[BLYP] Cu2ScGaO4 (P-3m1): unit cell volume (8 atoms) = 101.4 Å³